DFT results

* amorphous Sn48In30Ga22 oxide: r2SCAN+rVV10 (remark: a learned potential made the glass) optical relative permittivity ε_opt 4.25, ε(0) 15.6
* amorphous hafnium lutetium titanium oxide (Hf0.64Lu0.3Ti0.06O1.85): r2SCAN+rVV10 (remark: a learned potential made the glass) optical relative permittivity ε_opt 4.28, ε(0) 19.3